Calculated properties

According to r2SCAN+rVV10, NpO2(IO3)2 [P21/c] has an electron band mass of 19.00 m₀.
At the r2SCAN+rVV10 level, ordered Rb1.5Li0.5NpS3 [No. 12] shows an electron band mass of 11.00 m₀.
According to DFT (PBEsol), SnHg6S3Te4 [No. 8] (remark: doubtful: the gap is so narrow that the bands may be inverted) has an electron band mass of 0.36 m₀.
According to r2SCAN+rVV10, sodium lanthanum sulfide (NaLaS2) [No. 166] has an electron band mass of 0.66 m₀.
According to AK13, silver scandium aluminum oxide (Ag2ScAlO4) [No. 10] ((1,1) superlattice) has an electron band mass of 0.60 m₀.
According to r2SCAN meta-GGA, tantalum molybdenum oxide (Ta2MoO8) [No. 35] ([010], [001] shear strain component = +2.25%) (remark: doubtful: the cells may differ in a second way, such as a distortion that only some of them made, so their differences needn't come from the stated change) has an electron band mass of 2.25 m₀.
At the r2SCAN meta-GGA level, strontium copper oxide (Sr16Cu8O23) [No. 2] shows an electron band mass of 20.00 m₀.
At the DFT (PBEsol) level, ZnCd3S2Te2 [Cm] shows an electron band mass of 0.08 m₀.
At the r2SCAN+rVV10 level, GaSnO2Cl [No. 11] shows an electron band mass of 1.30 m₀.
According to rSCAN, AsVO4 [I41/amd] has an electron band mass of 0.75 m₀.
According to r2SCAN meta-GGA, rubidium mercury scandium fluoride (RbHgScF6) [No. 149] has an electron band mass of 0.98 m₀.
At the r2SCAN+U level, Ca2TaMoO6 [C2/m] shows an electron band mass of 0.90 m₀.
According to r2SCAN+rVV10, potassium thallium gold chloride (K2TlAuCl6) [No. 2] has an electron band mass of 0.39 m₀.
According to HSE06 hybrid DFT, AlGeNO2 [No. 74] has an electron band mass of 0.23 m₀.
According to r2SCAN meta-GGA, ScTlF6 [R-3] (on the lattice of InTlF6) has an electron band mass of 0.89 m₀.
According to r2SCAN meta-GGA, beta-Zr2N2S has an electron band mass of 0.44 m₀.
According to HSE06 hybrid DFT, RbSbTe2 [R-3m] has an electron band mass of 0.16 m₀.
At the r2SCAN meta-GGA level, MgLa2SiO6 [No. 148] shows an electron band mass of 0.86 m₀.
According to r2SCAN+rVV10, lithium lanthanum titanium oxide (LiLaTi2O6) [No. 146] has an electron band mass of 1.30 m₀.
According to r2SCAN+rVV10, ordered K2Se0.5S0.5 [No. 166] has an electron band mass of 0.36 m₀.
According to r2SCAN meta-GGA, CuAl2O4 [I41/amd] has an electron band mass of 2.50 m₀.
At the r2SCAN+rVV10 level, rhombohedral Sb2Se3 [No. 166] shows an electron band mass of 0.15 m₀. Experiment gives Sb2Se3 (Pnma) an electron mass of 2.2 m_e.
At the r2SCAN meta-GGA level, Ra3Ir2H12 [P-3m1] shows an electron band mass of 1.00 m₀.
According to r2SCAN+rVV10, Na3Ba3SbAs2 [P-62m] has an electron band mass of 0.40 m₀.
At the r2SCAN meta-GGA level, barium gold aluminum oxide (Ba2AuAlO4) [No. 123] (remark: doubtful) shows an electron band mass of 1.00 m₀.
At the r2SCAN meta-GGA level, yttrium scandium aluminum oxide (Y2ScAlO6) [No. 148] (remark: doubtful: two programs disagree under PBEsol) shows an electron band mass of 1.00 m₀.
At the AK13 level, aluminum sulfide (AlS) [No. 63] (using the GaS cell parameters) (remark: doubtful) shows an electron band mass of 0.65 m₀.
According to SCAN, Li2TlAsS4 [No. 121] ((100) in-plane biaxial strain of +0.5%) has an electron band mass of 0.87 m₀.
At the r2SCAN+rVV10 level, KLi3Th2Se6 [C2/m] shows an electron band mass of 0.92 m₀.
According to rVV10, C18H10S4 [P-1] (at 2 GPa) has an electron band mass of 0.94 m₀.
At the r2SCAN+U level, RaMn2F6 [P-31m] shows an electron band mass of 0.50 m₀.
At the r2SCAN meta-GGA level, Li2NbS3 [P-1] shows an electron band mass of 1.10 m₀.